Computed values

crystal & theory & C$_{11}$ [GPa] & C$_{12}$ [GPa] & C$_{13}$ [GPa] & C$_{22}$ [GPa] & C$_{23}$ [GPa] & C$_{33}$ [GPa] \\
\hline
M-ytterbium orthotantalate & r2SCAN meta-GGA & 297 & 92.2 & 160 & 256 & 94.1 & 297 \\